Calculated properties

1. P₂₈S₅ in Pc: r2SCAN+rVV10 volume 21.6 Å3/atom
2. IrNiCaGe₂ in I4̄m2: r2SCAN meta-GGA Ni 3d orbital occupancy per atom 8.9, occupied Ni 3d band center relative to the Fermi level -2.29 eV, Ir 5d orbital occupancy per atom 8.2, occupied Ir 5d band center relative to the Fermi level -3.35 eV, Ge 4s orbital occupancy per atom 1.5, occupied Ge 4s band center relative to the Fermi level -9.51 eV
3. LaNaRb₂Cl₆ in P2₁/c: r2SCAN+rVV10 energy above the ground-state hull 43 meV atom⁻¹, cohesive energy per atom 3.98 eV/atom, D_calc 2.95 g cm⁻³
4. Zn₂₃Sc₆Ge in Fm3̄m: r2SCAN meta-GGA mean Bader basin volume V_Bader of Sc 11.7 Å^3, mean Bader basin volume V_Bader of Zn 16.1 Å^3, mean Bader basin volume V_Bader of Ge 27.0 Å^3